MACE-MPA-0 (machine-learned potential) predicts that Li2NbBiO6 [R3] has a unit cell volume (hexagonal axes) of 373.3 Å³ and a number of atoms in the cell of 30. DFT (r2SCAN) gives triiron silicide [P4/mmm] a cell volume V (4 atoms) of 45.92 Å³. DFT (r2SCAN) predicts that CaGa2Y3 [Pmc21] has a conventional cell volume (12 atoms) of 312.8 Å³ and a volume per atom of 26.07 Å³. hybrid DFT (HSE06) predicts that manganese dioxide [I4/m] has a volume of the conventional unit cell of 265.9 Å³, a number of formula units Z of 8 and a volume per atom of 11.08 Å³.